Calculated properties

* tiemannite (HgSe): MACE-MPA-0+D3(BJ) (machine-learned potential) unit cell volume 237.9 Å³, number of formula units Z 4